First-principles data

We ran optB88-vdW on HNaTe (space group P2$_1$/m) and found that its formation energy is -0.4 eV per atom.
We ran r²SCAN on Hf4Ti2Ge3C3 (space group C2/c) and found that its formation energy is -0.9 eV per atom.
We ran r2SCAN+rVV10 on La6SeBr8 (space group R-3) and found that its formation energy is -1.9 eV per atom.
When HfN$_2$Zn (space group P3m1) is calculated with r2SCANh, the formation energy is -1.2 eV per atom.